crystal; space group; case; method; remark; result; lab value
AgAlTe2; I-42d; +1.5% biaxial strain in the (100) plane; hybrid DFT (HSE06); -; "calculated minimum direct band gap 2.026 eV; hole effective mass (harmonic mean over directions) 0.352 m₀; energy difference ΔE with respect to the unstrained lattice 2.227 meV/atom; direction-averaged in-plane stress σip (positive for tension) 0.775 GPa"; unstrained AgAlTe2 (chalcopyrite, I-42d): band gap 2.27 eV (direct)
tetragonal Ca2YW2O12As(103) surface; I41/a; top layer Ca2YO2, then O; DFT (r2SCAN); -; "out-of-plane displacement of outer calcium atoms (positive away from the slab centre) -0.24 angstrom; out-of-plane displacement of outer yttrium atoms (positive away from the slab centre) -0.36 angstrom"; -
zinc blende gallium arsenide; F-43m; substitutional boron on the arsenic site (BAs), in the growth environment that most promotes this defect; r²SCAN with HSE06 band edges; further charges may be stable; "E_form at the VBM (q = 0) 2.70 eV; E_form at the VBM (q = -1) 2.73 eV; E_form at the VBM (q = -2) 2.85 eV"; -
a-Si₂₀.₂B₁₀.₁Zn₅.₂Ca₁.₉O₆₂.₆; -; -; r²SCAN with HSE06's shift; a learned potential made the glass; "calculated Tauc gap energy ET 5.897 eV; refractive index at 633 nm 1.509"; -
tetragonal yttrium silver germanide (YAg2Ge2); I4/mmm; -; DFT (r2SCAN); -; "NN Ge–Ge separation 2.40 angstrom; nearest-neighbour Ag–Ge distance 2.63 angstrom; nearest-neighbour Y–Ge distance 3.20 angstrom"; -
monoclinic Sc2Ba3Ge4O14; C2; -; DFT (r2SCAN); signs depend on the cell's orientation; "e14 0.14 C/m2; e16 -0.31 C/m2; e21 -0.43 C/m2; e22 0.45 C/m2; e23 -0.22 C/m2; e25 0.06 C/m2"; -
Al2Si2SbP; Pm; 1 + 1 superlattice; hybrid DFT (HSE06); -; calculated band gap Eg 1.01 eV; -
rhombohedral Li3KB4O8; R-3; evaluated at temperature T = 600 K; DFT (r2SCAN); -; "intragranular κ_lat along the a axis (grain size 100 nm) 1.5 W/m-K; single-grain lattice thermal conductivity κl (b axis, 100 nm grain) 1.5 W/m-K; c-axis lattice thermal conductivity of a single 100 nm grain 1.2 W/m-K"; -
orthorhombic cesium platinum oxide (Cs3PtO2); Pnnm; -; r²SCAN+rVV10; -; "elastic tensor component C44 12.8 GPa; elastic tensor component C55 10.4 GPa; elastic tensor component C66 22.4 GPa"; -
YAuBi2; P4/nmm; -; r²SCAN+rVV10; -; "imaginary part of the interband dielectric function at 0.5 eV 86; imaginary part of the interband dielectric function at 0.75 eV 42; imaginary part of the interband dielectric function at 1 eV 31; imaginary part of the interband dielectric function at 1.25 eV 35; imaginary part of the interband dielectric function at 1.5 eV 33; imaginary part of the interband dielectric function at 2 eV 29"; -
LaMnFeGe2; I-4m2; -; DFT (r2SCAN); -; "Bader partial charge averaged over La sites 1.48 e; Bader partial charge averaged over Mn sites 0.45 e; Bader partial charge averaged over Fe sites 0.13 e; Bader partial charge averaged over Ge sites -1.03 e"; -
PdSn; Pnma; -; DFT (r2SCAN); -; incompressibility 108 GPa; -
hexagonal Sc2TeSeH2; P-6m2; -; DFT (LDA); -; hole effective mass (harmonic mean over directions) 0.079 m₀; -
tetragonal potassium cobalt oxide (KCoO2); P4/nmm; biaxial ε∥ = -2%, (001) plane; hybrid DFT (HSE06); "not the ground state; without LO-TO splitting"; ω_max(Γ) 809 cm-1; -
monoclinic InCu2BaSe3S; Cm; uniaxial [010] strain of -4.5%; hybrid DFT (HSE06); -; calculated band gap Eg 0.00 eV; -
BL Nb2PdSe6; -; -; r²SCAN+rVV10; this method failed a lab check: work of separation; work of separation W_sep 0.352 J/m2; -
tetragonal intermetallic MgSnBi2; P4/mmm; at the lattice parameters of CdSnBi2; DFT (r2SCAN); -; calculated band gap Eg 0.00 eV; -
Cs2PbCdF6; Fm-3m; -; r²SCAN shifted to the HSE06 gap; -; "refractive index in the long-wavelength limit 1.63; electronic contribution to the dielectric constant 2.66; refractive index at 589 nm 1.65; V-number 42; photon energy at which the direct absorption coefficient reaches 1 μm⁻¹ 5.98 eV; calculated absorption edge offset above Eg 0.76 eV"; -
SrMgSn; Pnma; -; r²SCAN with spin–orbit coupling; The undoped crystal's own electrons and holes change the coefficient by 10 μV/K or more up to 10¹⁹ per cm³ at 300 K, up to 10²⁰ at 600 K and up to 10²⁰ at 900 K, and the second set's often at heavier doping and lower temperature too. Those values, of which some even have their sign reversed, hang on the overlap, and on giving electrons and holes the same relaxation time. r2SCAN can close a real gap. HSE06 gives these bands no gap; "thermopower S (undoped, a direction, 300 K) 30 uV/K; thermopower S (undoped, a direction, 600 K) 44 uV/K; thermopower S (undoped, a direction, 900 K) 36 uV/K; thermopower S (undoped, b direction, 300 K) -53 uV/K; thermopower S (undoped, b direction, 600 K) -99 uV/K; thermopower S (undoped, b direction, 900 K) -105 uV/K"; -
CsC4O3SF9; P21; -; hybrid DFT (HSE06); -; calculated band gap Eg 7.58 eV; -
tetragonal hafnium nickel arsenide (HfNi4As2); P42/mnm; -; DFT (r2SCAN); -; ρλ along the worst axis 14.6 ×10⁻¹⁶ Ω m²; -
tetragonal intermetallic ZrTaMn2; P4/mmm; -; DFT (r2SCAN); -; "unscreened Drude plasma energy 5.43 eV; lowest bare plasma energy over all polarisations 5.36 eV; energy of the lowest plasmon mode 20.15 eV; solar absorptivity of the opaque material 44 %; T_lum (film thickness 10 nm) 14 %; bandwidth of hyperbolic dispersion 0.00 eV"; -
amorphous Ti31La28Zr24W17 oxide; -; -; r²SCAN+rVV10; a learned potential made the glass; "mass density 5.616 g/cc; Young's modulus (Y) 86.042 GPa; average cation coordination number 6.275; average bond distance 2.171 angstrom; ΔEf -3.321 eV atom⁻¹"; -
trigonal SnCaTeO6; P-31c; -; DFT (r2SCAN); -; "shear elastic modulus 55.4 GPa; Young's modulus (Y) 142 GPa; ν 0.28; ρ 5.25 g/cc; hydrostatic bulk modulus 94.6 GPa; AU 0.82"; -